Rh3InSnSe2 (space group R-3m) by r2SCAN => Fermi-level DOS including spin-orbit effects 0.20 per eV per atom